DFT results

monoclinic HfO2, carbon–tungsten complex (C_O–W_Hf) | hybrid DFT (HSE06) (remark: C_O–W_Hf can rearrange into a lower defect) | transition level ε(3−/2−) measured from the VBM: 5.56 eV | transition level ε(3−/2−) measured down from the CBM: 0.13 eV